First-principles data

r²SCAN predicts that ZrSnO4 [Cmmm] (at T = 300 K) has a lattice thermal conductivity κL of 30 W/mK, a phonon thermal conductivity of the isotopically pure crystal of 31 W/mK, a phonon thermal conductivity κph in grains of size 100 nm of 17 W/mK, a phonon thermal diffusivity Dph of 12 mm²/s, a CV of 2.52 MJ/(m³ K) and a heat-capacity-weighted relative anharmonic linewidth (% of phonon frequency) of 1.3.
r²SCAN predicts that In5P3S3 [Pmm2] has a threshold energy for strong absorption (10 per micrometer) of 2.712 eV, a R at 589 nm of 25.82 %, a n at 589 nm of 3.045, an extinction coefficient at 589 nm of 0.239, a n at 193 nm of 1.810 and an extinction coefficient at 193 nm of 2.116.
rev-vdW-DF2 predicts that Mo2VS6 [C2/m] has a formation energy of -0.89 eV/atom.
r²SCAN predicts that SrCaAu4 [Immm] has a hyperbolic bandwidth of 0.25 eV and a mean imaginary part of the interband dielectric function from 800 to 2500 nm of 9.5.
r2SCAN+rVV10 predicts that Sc3SiS2 [C2/m] has a net spin moment of 0.00 μ_B/atom.
r2SCAN+rVV10 predicts that Hg2Ge2AsP3 [C2] has a phononic thermal conductivity κph parallel to the crystallographic a axis at 300 K from the BTE at the r2SCAN level of 1.93 W/mK, a lattice thermal cond. κ_latt ∥ b (T = 300 K, r2SCAN, Boltzmann eq.) of 2.02 W/mK, a c-axis κ_lat at 300 K from first-principles Boltzmann transport (r²SCAN) of 2.05 W/mK, a mean free path above which phonons carry half of the heat at 300 K (Boltzmann transport, r²SCAN) of 43.6 nm, a lattice contribution to the thermal conductivity at 300 K (directional average, single isotope per element, r2SCAN + BTE) of 1.99 W/mK and a 4ph scattering rate Γ_4ph normalised by the total rate for heat-carrying modes at 300 K (BTE with r2SCAN force constants) of 22.3 %.
DD-RSH-CAM predicts that N vacancy in Ca4MgSi2N6 [Fddd] (site 16f at 0.12 0.49 0.12) has a charge-state transition level (+3/+2) referenced to the VBM of 0.77 eV, a charge-state transition level (+3/+2) under the CBM of 3.47 eV, a charge-state transition level (+2/+1) referenced to the VBM of 1.08 eV, a charge-state transition level (+2/+1) under the CBM of 3.16 eV, a charge-state transition level (+1/0) referenced to the VBM of 3.14 eV and a charge-state transition level (+1/0) under the CBM of 1.10 eV.
GW (G0W0 from HSE06) predicts that SrPt4As6 [C2/c] has a quasiparticle residue at the top of the valence band of 0.79 and a quasiparticle renormalization factor Z at the CBM of 0.79.
r2SCAN+U predicts that Mn(SO4)F [C2/c] has a formation energy of -1.88 eV/atom.
PET-OMat-S (machine-learned potential) predicts that In2AlAs2P [Cm] (remark: without LO-TO splitting) has a highest-frequency Γ mode without LO–TO splitting of 396 cm^-1.
HSE06 gives an Al dopant on a Zn site (AlZn) in MgZn3Se4 [I-42m] (site 2b, x/a = 0, y/b = 0, z/c = 0.5) a charge-state transition level (+1/0) referenced to the VBM of 2.65 eV and a charge-state transition level (+1/0) under the CBM of 0.03 eV.
r²SCAN predicts that NiTa7 [P4/mmm] (on the lattice of TiTa7) has a min. optical phonon freq. at Γ (imag. as negative) of 89.64 cm^-1.
AM05 gives LiZnAsO4 [I-4] a volume per atom of 13.2 Å^3/atom.
PBEsol predicts that CsRbHCl [R3m] (+1.6% equibiaxial strain in (0001)) has a calculated bandgap energy of 3.16 eV.
r2SCAN+rVV10 with HSE06 band edges predicts that Pnma Sb2Se3(100) on Pbam PbZrO3(100) has a valence band offset ΔEv (positive if lower in PbZrO3) of 0.675 eV and a conduction band offset ΔEc (positive if lower in PbZrO3) of -1.52 eV.
r²SCAN predicts that Ta2Nb2C5 [Cm] (-2.4% equibiaxial strain in (001)) has an a of 9.744 Å, a lattice parameter b of 4.276 Å, a length of lattice vector c of 7.055 Å, a mass per unit volume of 9.546 g cm⁻³, an average nearest-neighbor distance of 2.140 Å and a minimum first-shell distance around C of 2.133 Å.
r²SCAN gives Y3C2Sb [P63/mmc] an absorptive part of the interband relative permittivity at 3 eV of 6.5 and an absorptive part of the interband relative permittivity at 5 eV of 5.7.
r2SCAN+rVV10 gives r-BN [R3m] a centroid of the B-projected phonon DOS of 908 cm^-1 and a centroid of the N-projected phonon DOS of 774 cm^-1.
r2SCAN+rVV10 with HSE06 band edges gives tetragonal PbTiO3(100) grown on tetragonal KGa3(110) a valence band offset ΔEv (positive if lower in KGa3) of -2.54 eV and a conduction band offset ΔEc (positive if lower in KGa3) of -0.21 eV.
r²SCAN gives Gd4CoCd [F-43m] a volume per atom of 26.3 Å^3/atom.
r²SCAN gives LiCo5Se8 [F-43m] a calculated full band gap of the gapped spin channel of 0.57 eV.
r2SCAN+rVV10 predicts that Sr3Ir2Sn2 [Pbcm] has a compression modulus of 64 GPa.
r2SCAN with HSE06 band edges gives a F dopant on a Se site (F_Se) in sulvanite-type Cu3VSe4 a number of unpaired electrons in the +1 charge state of 0.00, a number of unpaired electrons in the 0 charge state of 1 and a number of unpaired electrons in the -1 charge state of 2.
r²SCAN gives ScHfRhPt [F-43m] a DOS at EF of 0.67 per eV per atom.